- YBr$_{3}$ (yttrium bromide) in C2/m, 2D slab, number of layers: 3: PBE+D3(BJ) cleavage energy E$_{cl}$ 0.18 J/m2
- CdI2-type iron(II) bromide, 2D slab, number of layers: 4: r²SCAN+rVV10 cleavage energy E$_{cl}$ 0.24 J/m2
- GeSb$_{2}$Te$_{4}$ (GST124) in R3m, 2D slab, number of layers: 2: r²SCAN+rVV10 cleavage energy E$_{cl}$ 0.35 J/m2
- InGaSe2 in Pmn21, sheet, 1 layer: MACE-MPA-0+D3(BJ) (machine-learned potential) cleavage energy E$_{cl}$ 0.29 J/m2
- WS$_{2}$ (tungsten disulfide) in P6$_{3}$/mmc, 2D slab, number of layers: 2: PBE+D3(BJ) cleavage energy E$_{cl}$ 0.58 J/m2
- Bi2 S1 Sb2 Te5 in Pm, 2D slab, number of layers: 2: PBE+D3(BJ) cleavage energy E$_{cl}$ 0.41 J/m2
- Ga1 In1 S2 in P6$_{3}$mc, 2D slab, 1 layer thick: PBE+D3(BJ) cleavage energy E$_{cl}$ 0.29 J/m2
- Sb1 Sc1 Se1 Te2 in R3m, 2D slab, 1 layer thick: PBE+D3(BJ) cleavage energy E$_{cl}$ 0.60 J/m2
- S3 Se5 Sn4 in Cm, 2D slab, number of layers: 3: r²SCAN+D3(BJ) cleavage energy E$_{cl}$ 0.32 J/m2
- SnO (tin monoxide) in Pmn2$_{1}$, 2D slab, number of layers: 3: PET-OMat-S+D3(BJ) (machine-learned potential) cleavage energy E$_{cl}$ 0.42 J/m2
- S1 Se1 Sn1 in P6$_{3}$mc, 2D slab, number of layers: 4: DFT (LDA) cleavage energy E$_{cl}$ 0.20 J/m2
- C (carbon) in Fmmm, 2D slab, number of layers: 2: rVV10 cleavage energy E$_{cl}$ 0.45 J/m2
- VSSe in P3m1, sheet, 1 layer: PBE+D3(BJ) (remark: doubtful) cleavage energy E$_{cl}$ 0.62 J/m2
- Ga2TeSe in P3m1, sheet, 1 layer: PBEsol+D3(BJ) cleavage energy E$_{cl}$ 0.50 J/m2
- TiS$_{2}$ (titanium disulfide) in P$\bar{3}$m1, 2D slab, number of layers: 2: PBE+D3(BJ) cleavage energy E$_{cl}$ 0.56 J/m2
- H4SnN2F2 in C2/m, sheet, 2 layers: rev-vdW-DF2 cleavage energy E$_{cl}$ 0.48 J/m2
- CuSnO2 in P4mm, sheet, 1 layer: DFT (LDA) (remark: doubtful) cleavage energy E$_{cl}$ 0.21 J/m2
- Cu1 Hf2 Li1 Se5 in Cmcm, 2D slab, 1 layer thick: MACE-MPA-0+D3(BJ) (machine-learned potential) cleavage energy E$_{cl}$ 0.64 J/m2
- Ge2 P2 Te1 in P$\bar{3}$m1, 2D slab, 1 layer thick: PBE+D3(BJ) cleavage energy E$_{cl}$ 0.66 J/m2
- Cl6 Lu1 Y1 in C2, 2D slab, number of layers: 2: PET-MAD-S 1.6+D3(BJ) (machine-learned potential) cleavage energy E$_{cl}$ 0.17 J/m2
- Mo1 S2 Se2 W1 in Cm, 2D slab, number of layers: 3: r²SCAN+D3(BJ) cleavage energy E$_{cl}$ 0.47 J/m2
- Bi2S3 in R-3m, sheet, 1 layer: PBE+D3(BJ) cleavage energy E$_{cl}$ 0.35 J/m2
- Hf4 Pt1 S8 Se2 in Cm, 2D slab, 1 layer thick: PET-MAD-S 1.6+D3(BJ) (machine-learned potential) cleavage energy E$_{cl}$ 0.34 J/m2
- Mo1 S7 Te1 W3 in Cm, 2D slab, number of layers: 2: PBE+D3(BJ) cleavage energy E$_{cl}$ 0.57 J/m2